Simulation summary

Experiment gives NdAlO3 (R-3c) a density of 7030 kg/m³. Within DFT-r2SCAN, NdAlO3 in R-3c (remark: 4f levels left out) is found to have an E_above_hull of 0.0 meV atom⁻¹ and a volumetric mass density of 6.86 g/cc.